Simulation summary

compound, space group, method, result
GaAlNSb, Pmc21, LDA, cell volume V (Z = 2) 142.2 Å³
SiS2, C2/c, HSE06, unit cell volume (Z = 16) 1042 Å³
SrCa2Zn2, Cmmm, SOGGA, unit cell volume (Z = 2) 304.3 Å³
W2ReS4Se2, Cm, rev-vdW-DF2, unit-cell volume 335.4 Å³; number of atoms in the cell 18
CaRh4Ga2Si, R-3m, r2SCAN, "cell volume (hexagonal axes, Z = 3) 369.1 Å³"
Cs2Ag2TiS4, P42/mcm, rVV10, unit cell volume (Z = 2) 503.3 Å³; volume per atom 27.96 Å³
K2SnH6, P-3m1, rMS-RPBEl, unit cell volume (9 atoms) 147.7 Å³
Lu2ScAlO6, P4/mmm, PBE, cell volume 114.2 Å³; number of formula units Z 1; volume per atom 11.42 Å³
Ba3Re2O9, R-3m, r2SCAN, unit cell volume (hexagonal axes) 587.2 Å³; number of atoms in the cell 42
Sn2Si3C2Ge3, R3m, LDA, volume of the conventional unit cell (hexagonal axes) 555.7 Å³; number of atoms in the cell 30; volume per atom 18.52 Å³
RbCu3TeSe, P3m1, rev-vdW-DF2, unit cell volume 173.5 Å³; number of atoms in the cell 6
Zn3CdTe4, P-43m, PBEsol, volume of the conventional unit cell 235.5 Å³; number of formula units Z 1; volume per atom 29.43 Å³
NbZrO4, P4/nbm, MACE-MPA-0 (machine-learned potential), conventional cell volume (Z = 2) 137.4 Å³
SrPb5Se6, C2/m, r2SCAN+rVV10, conventional cell volume (Z = 2) 702.0 Å³
VReFe4, F-43m, PET-OMat-S (machine-learned potential), cell volume V (Z = 4) 283.2 Å³
Nb3S5Te, Cm, r2SCAN+D3(BJ), cell volume V (18 atoms) 375.1 Å³; volume per atom 20.84 Å³